Computed values

Ag2GeTe2Se (space group Cmc21), electrons | r2SCAN+SOC (remark: The undoped crystal's own electrons and holes change the coefficient by 10 μV/K or more up to 10¹⁹ per cm³ at 600 K and up to 10²⁰ at 900 K, and the second set's often at heavier doping and lower temperature too. Those values hang on the gap, and on giving electrons and holes the same relaxation time. r2SCAN usually makes a gap too narrow. HSE06 gives these bands a gap of 0.53 eV) | Seebeck coefficient α for a doping density of 1e+18/cm³ at room temperature -188 uV/K | Seebeck coefficient α for a doping density of 1e+19/cm³ at room temperature -71 uV/K | Seebeck coefficient α for a doping density of 1e+20/cm³ at room temperature -81 uV/K | Seebeck coefficient α for a doping density of 1e+21/cm³ at room temperature -44 uV/K
α-BaAl2Ge2, holes | r2SCAN+SOC (remark: The undoped crystal's own electrons and holes change the coefficient by 10 μV/K or more up to 10²⁰ per cm³ at 300 K, up to 10²⁰ at 600 K and up to 10²⁰ at 900 K, and the second set's often at heavier doping and lower temperature too. Those values, of which some even have their sign reversed, hang on the overlap, and on giving electrons and holes the same relaxation time. r2SCAN can close a real gap. HSE06 gives these bands no gap) | Seebeck coefficient α for a doping density of 1e+18/cm³ at room temperature -7 uV/K | Seebeck coefficient α for a doping density of 1e+19/cm³ at room temperature -5 uV/K | Seebeck coefficient α for a doping density of 1e+20/cm³ at room temperature 12 uV/K | Seebeck coefficient α for a doping density of 1e+21/cm³ at room temperature 27 uV/K